{"compound": "LiRuP₂O₆", "space_group": "R3, No. 146", "method": "HSE06", "remark": "doubtful: it relaxed to a cell whose proportions differ from the given one's by over 8%; another spin order may be lower", "total spin moment per formula unit [μB]": 1.0}
{"compound": "Hf₇Sn₃O₂₀", "space_group": "Pc, No. 7", "method": "r2SCANh", "total spin moment per formula unit [μB]": 0.00}